When Rh5SnGe (P4/mmm) is calculated with r2SCAN, the energy above hull is 94 meV/atom, the cohesive energy is 5.18 eV/atom, the states at Fermi level is 0.78 per eV per atom, the unenhanced Sommerfeld coefficient is 12.81 mJ/(mol K²), the density is 10.94 g/cm³ and the formation energy with spin-orbit coupling is -0.269 eV/atom. When Sr2Pd (No. 12) is calculated with r²SCAN+rVV10, the energy above hull is 14 meV/atom, the cohesive energy is 3.20 eV/atom, the states at Fermi level is 0.51 per eV per atom, the unenhanced Sommerfeld coefficient is 3.57 mJ/(mol K²) and the density is 4.38 g/cm³. When Ce3Pr2TbN6 (No. 12) is calculated with r2SCAN, the energy above hull is 10 meV/atom, the states at Fermi level is 0.52 per eV per atom, the unenhanced Sommerfeld coefficient is 14.6 mJ/(mol K²), the density is 7.94 g/cm³ and the net moment without the 4f moments of Pr and Tb is 0.00 μB per formula unit. When Mo3Ru2N (P4132) is calculated with r2SCAN, the energy above hull is 31 meV/atom, the cohesive energy is 5.89 eV/atom, the states at Fermi level is 0.95 per eV per atom, the unenhanced Sommerfeld coefficient is 13.38 mJ/(mol K²) and the density is 10.67 g/cm³. When Ca3YZr2As6 (No. 12) is calculated with r2SCAN, the energy above hull is 29 meV/atom, the cohesive energy is 4.67 eV/atom, the states at Fermi level is 0.23 per eV per atom, the unenhanced Sommerfeld coefficient is 6.6 mJ/(mol K²) and the density is 4.86 g/cm³. When Pt6AgSn (P4/mmm) is calculated with r2SCAN, the energy above hull is 48 meV/atom, the cohesive energy is 5.20 eV/atom, the states at Fermi level is 1.03 per eV per atom, the unenhanced Sommerfeld coefficient is 19.44 mJ/(mol K²), the density is 18.17 g/cm³ and the formation energy with spin-orbit coupling is -0.143 eV/atom. When V4SiSb2 (No. 140) is calculated with r2SCAN, the energy above hull is 8 meV/atom, the cohesive energy is 4.46 eV/atom, the states at Fermi level is 0.63 per eV per atom, the unenhanced Sommerfeld coefficient is 10.36 mJ/(mol K²), the density is 6.66 g/cm³ and the formation energy with spin-orbit coupling is -0.398 eV/atom. When Zn2Sn (Cmcm) is calculated with r2SCAN, the energy above hull is 124 meV/atom, the cohesive energy is 1.94 eV/atom, the states at Fermi level is 0.31 per eV per atom, the unenhanced Sommerfeld coefficient is 2.16 mJ/(mol K²), the density is 7.39 g/cm³ and the formation energy with spin-orbit coupling is 0.126 eV/atom. We ran r2SCAN on CaNiPtSi2 (No. 119) and found that its energy above hull is 13 meV/atom, its cohesive energy is 5.17 eV/atom, its states at Fermi level is 0.54 per eV per atom, its unenhanced Sommerfeld coefficient is 6.35 mJ/(mol K²), its density is 7.14 g/cm³ and its formation energy with spin-orbit coupling is -0.816 eV/atom. When Ba2Zn7Al (No. 115) is calculated with r2SCAN, the energy above hull is 60 meV/atom, the cohesive energy is 2.01 eV/atom, the states at Fermi level is 0.64 per eV per atom, the unenhanced Sommerfeld coefficient is 15.1 mJ/(mol K²) and the density is 5.70 g/cm³. When LaNiCuSi2 (P4/nmm) is calculated with r2SCAN, the energy above hull is 0.0 meV/atom, the cohesive energy is 5.07 eV/atom, the states at Fermi level is 0.36 per eV per atom, the unenhanced Sommerfeld coefficient is 4.25 mJ/(mol K²) and the density is 6.39 g/cm³. We ran r2SCAN on Sr2Pd4GaSb3 (P-4m2) and found that its energy above hull is 24 meV/atom, its cohesive energy is 3.87 eV/atom, its states at Fermi level is 0.53 per eV per atom, its unenhanced Sommerfeld coefficient is 12.5 mJ/(mol K²), its density is 7.66 g/cm³ and its formation energy with spin-orbit coupling is -0.821 eV/atom.